r²SCAN predicts that the F 1s photoelectron line of CoF₆Ti (R3̄) (reference: LiF, in space group 225) has a binding energy shift of 2.63 eV, an initial state part of the shift of 4.04 eV and a screening part of the shift of -1.41 eV. r²SCAN predicts that the Pm 3d photoelectron line of Ca₂Pm₃Tl₄ (P3̄m1) (reference: fcc promethium, in space group 225) has a binding energy shift of 0.91 eV, an initial state part of the shift of 0.87 eV and a screening part of the shift of 0.04 eV.